First-principles data

BaIr₂GaB (space group I4mm, #107) / r²SCAN / nearest neighbours (Ir–B) 2.10 Å / nearest neighbours (Ir–Ga) 2.48 Å / nearest neighbours (Ba–Ir) 3.35 Å
Fr₂NaAmF₆ (space group Fm-3m, #225) / r²SCAN / nearest neighbours (Am–F) 2.28 Å / nearest neighbours (Na–F) 2.35 Å / nearest neighbours (Fr–F) 3.28 Å
C7H9N3O (space group P21/c) / r2SCAN+rVV10 / nearest neighbours (H–N) 1.01 Å / nearest neighbours (C–H) 1.08 Å / nearest neighbours (C–O) 1.25 Å / nearest neighbours (C–C) 1.39 Å
Ba3Ir2O9 (space group R-3c) / r²SCAN / nearest neighbours (Ir–O) 1.86 Å / nearest neighbours (Ba–O) 2.87 Å
NaFe(SeO₄)₂ (space group C2/m, #12) / r2SCAN+U / nearest neighbours (Se–O) 1.60 Å / nearest neighbours (Fe–O) 1.97 Å / nearest neighbours (Na–O) 2.38 Å
TlP₂IO₈ (space group C2/m, #12) / r²SCAN / nearest neighbours (P–O) 1.48 Å / nearest neighbours (I–O) 2.06 Å / nearest neighbours (Tl–O) 2.93 Å
Sr₇YbIr₂O₁₂ (space group R32, #155) / r²SCAN / nearest neighbours (Ir–O) 2.06 Å / nearest neighbours (Yb–O) 2.28 Å / nearest neighbours (Sr–O) 2.43 Å
Y₂Pd₅Cu₅ (space group Pmmm, #47) / r²SCAN / nearest neighbours (Cu–Cu) 2.50 Å / nearest neighbours (Pd–Cu) 2.59 Å / nearest neighbours (Y–Pd) 2.87 Å
Ba₆RhPtAu (space group P-31c, #163) / r²SCAN / nearest neighbours (Ba–Rh) 3.07 Å / nearest neighbours (Ba–Pt) 3.14 Å / nearest neighbours (Ba–Au) 3.37 Å
ZrTiPd (space group I4mm, #107) / r²SCAN / nearest neighbours (Ti–Pd) 2.70 Å / nearest neighbours (Zr–Pd) 2.95 Å
Ba2SiSe4 (space group Pnma) / r2SCAN+rVV10 / nearest neighbours (Si–Se) 2.24 Å / nearest neighbours (Ba–Se) 3.21 Å
Nb₃W₂B₆ (space group Cmmm, #65) / r²SCAN / nearest neighbours (B–B) 1.82 Å / nearest neighbours (Nb–B) 2.36 Å / nearest neighbours (W–B) 2.36 Å
La₅Al₃ (space group I4/mcm, #140) / r²SCAN / nearest neighbours (Al–Al) 2.99 Å / nearest neighbours (La–La) 2.99 Å / nearest neighbours (La–Al) 3.25 Å
BaAg₂ZnF₈ (space group P-1, #2) / r²SCAN / nearest neighbours (Zn–F) 2.00 Å / nearest neighbours (Ag–F) 2.08 Å / nearest neighbours (Ba–F) 2.58 Å
Nb₃S₄ (space group P6₃/m, #176) / r²SCAN / nearest neighbours (Nb–S) 2.46 Å
CuHTe (space group P-1, #2) / r2SCAN+rVV10 / nearest neighbours (H–H) 0.75 Å / nearest neighbours (Cu–Te) 2.59 Å